Calculated properties

PBEsol gives Zn at the Cd position in monoclinic Cd1 Mg2 Se2 Te1 in Cm, No. 8 (site fraction 1/6) a ΔE$_{sub}$ of -0.02 eV. PBEsol gives FrInS2 in C2/c an electron effective mass of 0.28 mₑ. r²SCAN with HSE06 band edges gives interstitial As in Ag2VO2(AsO4) in P-1 (remark: further charges may be stable) a number of unpaired electrons (q = +3) of 0.00, a number of unpaired electrons (q = +1) of 2 and a number of unpaired electrons (q = -1) of 0.00. r²SCAN+U predicts that monoclinic Cr2 La1 Mo2 O12 Sr3 in Pm, No. 6 has a lanthanum 5d occupation number per atom of 1.1, a La 5d-band center vs. VBM (occupied states) of -4.49 eV, a lanthanum 4f occupation number per atom of 0.2, a La 4f-band center vs. VBM (occupied states) of -3.45 eV, a chromium 3d occupation number per atom of 4.1 and a Cr 3d-band center vs. VBM (occupied states) of -3.22 eV. r²SCAN+rVV10 with HSE06 band edges gives the MoP(10$\bar{1}$1) [P$\bar{6}$m2]/VFeSb(110) [F$\bar{4}$3m] interface (remark: this method failed a lab check: a barrier's change between two metals on one substrate) an electron injection barrier of 0.566 eV and a hole injection barrier of 0.879 eV. r2SCAN gives Y3RhPt2Zn2Sn in Amm2 a R(450 nm) of 47 %, a R(550 nm) of 44 %, a R(633 nm) of 47 % and a R(650 nm) of 48 %. r2SCAN predicts that the TaRu/AlGaN$_{2}$(0001) contact has an interfacial energy of 1.03 J m⁻². r²SCAN+rVV10 gives monoclinic Ce1 Rb3 S6 Sc2 in C2/m, No. 12 a calculated E$_{g}$ of 0.42 eV. r2SCAN predicts that tetragonal Ta5 Zr2 in I4/mmm, No. 139 has a mean atomic volume of 19.5 Å3/atom. r2SCAN gives orthorhombic Pt1 Pu2 in Pnma, No. 62 an ω$_{p}$ of 1.72 eV, a root-mean-square Fermi velocity of 1.53 ×10⁵ m/s, a ρλ of 34.1 ×10⁻¹⁶ Ω m², a lowest plasma frequency ω$_{p}$ of 1.69 eV, a maximum plasma energy ħω_p of 1.75 eV and a resistivity–mean free path product along the best axis of 32.9 ×10⁻¹⁶ Ω m². HSE06 + SOC predicts that conduction-band electrons in yavapaiite-type BaTi(PO$_{4}$)$_{2}$ has a S at carrier concentration 1e+18 cm⁻³ and T = 300 K of -726 μV/K, a S at carrier concentration 1e+19 cm⁻³ and T = 300 K of -528 μV/K, a S at carrier concentration 1e+20 cm⁻³ and T = 300 K of -330 μV/K and a S at carrier concentration 1e+21 cm⁻³ and T = 300 K of -133 μV/K. r2SCAN gives cubic Fe1 Hf2 Mn1 in Fm$\bar{3}$m, No. 225 a mean atomic volume of 17.1 Å3/atom. r²SCAN + SOC gives orthorhombic Co5 Ni1 in Amm2, No. 38 an orbital magnetic moment of nickel with spins along the a axis of 0.043 μB and a local orbital moment on Ni for spin quantisation along the c axis of 0.037 μB. r²SCAN+rVV10 predicts that the monoclinic Bi1 O2 (1 1 0) surface in C2/c, No. 15 (remark: may be polar) has an E$_{surf}$ of 1.28 J m⁻². r2SCAN gives Mg4NiZn in I4/mcm a bulk modulus B of 56 GPa. r²SCAN with HSE06 band edges gives Ir at a substitutional site in cubic C in Fd$\bar{3}$m, No. 227 a zero-phonon line energy E$_{ZPL}$ for capture of a hole by the defect with charge 0 of 3.29 eV, a relaxation energy for hole capture in charge state 0 of 0.27 eV, a mean phonon energy ħω for hole capture at q = 0 of 99 meV, a lower bound on the Huang–Rhys factor S for hole capture in charge state 0 of 2.7, a classical hole capture barrier (q = 0) of 8.38 eV and a vertical emission energy for radiative hole capture by the 0 state of 3.02 eV.